DFT results

With PBEsol+SOC, we obtain for europium iridium antimonide (EuIr2Sb2) (I4/mmm) (remark: another spin order may be lower) a total magnetic moment of 7.03 μB/formula unit.
Calculations on Sb4TeSe2 (R-3m) with r²SCAN+D4 yield a total spin moment of 0.00 μB per formula unit.
Calculations on the Cu-Pd-Ga compound Cu2PdGa (F-43m) with r²SCAN+rVV10 yield a magnetic moment per formula unit of 0.00 μB.
Calculations on WVO3F2 (Cmcm) with r2SCAN (remark: another spin order may be lower) yield a magnetic moment of 3.00 μB/formula unit.
Calculations on protactinium germanide (PaGe) (Fm-3m) with PBEsol yield a total magnetic moment of 0.00 μB/formula unit.
Calculations on strontium gallium fluoride (SrGaF6) (Fm-3m) with r2SCAN yield a total spin moment per formula unit of 1.00 μB.
With r2SCAN, we obtain for Ba4Fe3ZrO12 (P4/mmm) a total spin moment of 12.0 μB/formula unit.
With r2SCAN, we obtain for barium lanthanum aluminum silicide (BaLa2Al2Si2) (Imm2) a total spin moment per formula unit of 0.00 μB.
Calculations on gadolinium copper aluminum germanide (GdCuAl4Ge2) (C2/m) with HISS (remark: another spin order may be lower) yield a total spin moment per formula unit of 7.06 μB.
With r2SCAN, we obtain for the Re-Pt compound RePt (P-6m2) a magnetic moment per formula unit of 0.00 μB.
Calculations on Pd2AlSi (P21) with r2SCAN yield a total spin moment of 0.00 μB/formula unit.
With PBEsol, we obtain for molybdenum mononitride (MoN) (P63/mmc) a net moment per formula unit of 0.00 μB.
With LDA, we obtain for the Fe-Al compound Fe4Al (I4/m) a net moment of 7.36 μB per formula unit.
With r²SCAN+U, we obtain for chromium(III) arsenate (CrAsO4) (Imma) a magnetic moment per formula unit of 1.00 μB.
With HSE06, we obtain for TaO(AsO4) (Cmc21) a total spin moment of 0.00 μB/formula unit.
With rev-vdW-DF2, we obtain for La2SbI2 (P-3m1) a total spin moment per formula unit of 0.00 μB.